According to r2SCAN, Ca<sub>3</sub>PdIn<sub>3</sub>Ge<sub>2</sub> (space group P-62m, #189) has a unit cell volume of 206.8 Å³, a number of atoms in the cell of 9 and a volume per atom of 22.98 Å³.

According to r2SCAN, PtAu<sub>2</sub>Zn (space group P4mm, #99) has a unit-cell volume of 63.62 Å³ and a number of atoms in the cell of 4.

At the r2SCAN+U level, CuZn<sub>2</sub>WO<sub>6</sub> (space group P1, #1) shows a volume of the conventional unit cell (Z = 1) of 109.5 Å³.

According to MACE-MPA-0 (machine-learned potential), BaScIrO<sub>6</sub> (space group P312, #149) has a volume of the conventional unit cell (Z = 1) of 146.7 Å³.

At the PBEsol level, ordered Sc<sub>0.6</sub>Al<sub>0.4</sub>N (space group R-3m, #166) shows a cell volume (hexagonal axes) of 300.4 Å³ and a number of atoms in the cell of 30.

According to r2SCAN, BaSb<sub>2</sub>O<sub>6</sub> (barium antimonate) (space group P-31m, #162) has a unit-cell volume (Z = 1) of 142.2 Å³.

According to r2SCAN, NaPdAu<sub>3</sub>C<sub>6</sub>N<sub>6</sub> (space group P312, #149) has a unit-cell volume of 284.8 Å³, a number of atoms in the cell of 17 and a volume per atom of 16.75 Å³.

According to r2SCAN+rVV10, KYTe<sub>2</sub> (space group R-3m, #166) has a unit cell volume (hexagonal axes, Z = 3) of 420.6 Å³.